DFT results

P-62m CaAgP(10-10) on Fd-3m Ge(111)
functional: r2SCAN+rVV10
interfacial work of separation: 2.22 J/m2
minimum distance across the interface d_min: 2.36 Å
interfacial dipole: -1.37 eV

orthorhombic Ni3B (010)/rhombohedral Sb (0001) interface
functional: r2SCAN+rVV10
interfacial work of separation: 2.82 J/m2
minimum distance across the interface d_min: 2.46 Å
contact potential difference Φ(Ni3B) − Φ(Sb): 0.703 eV

Sn (100)/LaAlO3 (11−20) (rhombohedral perovskite type) interface
functional: r2SCAN+rVV10
remark: this method failed a lab check: a work of adhesion's change between two substrates
interfacial work of separation: 0.79 J/m2
adhesion work (no more than twice the surface energy of the metal): 0.79 J/m2
contact angle θ: 71 degrees

tetragonal Bi2O2Se (103)/tetragonal BaSe3 (100) interface
functional: r2SCAN+rVV10
interfacial work of separation: 0.561 J/m2
minimum distance across the interface d_min: 2.56 Å
interfacial dipole: -0.484 eV

orthorhombic InBr (010)/hexagonal MoTe2 (0001) interface, coincidence cell 2
functional: r2SCAN+rVV10
interfacial work of separation: 0.340 J/m2
minimum distance across the interface d_min: 3.60 Å
interfacial dipole: -0.218 eV

P63/m Ti3Se4(11-20) on P-3m1 TiS2(0001)
functional: r2SCAN+rVV10
remark: this method failed a lab check: work of separation
interfacial work of separation: 0.36 J/m2

cubic HfC (100)/cubic ErAs (100) interface
functional: r2SCAN+rVV10
interfacial work of separation: 0.984 J/m2
minimum distance across the interface d_min: 2.76 Å
contact potential difference Φ(HfC) − Φ(ErAs): 0.0190 eV

cubic TiRu (110)/cubic GaP (110) interface
functional: r2SCAN+rVV10
remark: this method failed a lab check: work of separation
interfacial work of separation: 3.00 J/m2

monoclinic Pt3Si (110)/monoclinic La2SiO5 (010) interface
functional: r2SCAN+rVV10
remark: this method failed a lab check: work of separation
interfacial work of separation: 1.30 J/m2

P-4m2 Si3Ge(112) [diamond structure (110)] on P63/mmc MoS2(0001)
functional: r2SCAN+rVV10
interfacial work of separation: 0.262 J/m2
minimum distance across the interface d_min: 2.47 Å
interfacial dipole: -0.228 eV

tetragonal Rb2HgO2 (101)/orthorhombic K2Se3 (110) interface
functional: r2SCAN+rVV10
interfacial work of separation: 0.46 J/m2
minimum distance across the interface d_min: 2.63 Å
interfacial dipole: -0.96 eV

trigonal Ta2N (0001)/cubic LaPt2 (111) interface
functional: r2SCAN+rVV10
interfacial work of separation: 3.82 J/m2
minimum distance across the interface d_min: 2.66 Å
contact potential difference Φ(Ta2N) − Φ(LaPt2): 0.95 eV

Ir (001)/ZnGa2O4 (001) (spinel type) interface
functional: r2SCAN+rVV10
remark: this method failed a lab check: a work of adhesion's change between two substrates
interfacial work of separation: 1.56 J/m2
adhesion work (no more than twice the surface energy of the metal): 1.56 J/m2
contact angle θ: 124 degrees

Cmcm NaAlF4(010) on Pm-3m BaSnO3(110)
functional: r2SCAN+rVV10
interfacial work of separation: 0.501 J/m2
minimum distance across the interface d_min: 2.23 Å
interfacial dipole: -1.75 eV

hexagonal AuSn (0001)/tetragonal CaCrO4 (100) interface
functional: r2SCAN+rVV10
remark: this method failed a lab check: work of separation
interfacial work of separation: 0.643 J/m2

LuCl(OH)2 bilayer (space group No. 62)
functional: r2SCAN+rVV10
work of adhesion: 0.787 J/m2
tangential stiffness: 50.2 GPa/nm
gap between the layers' outermost nuclei: 0.919 Å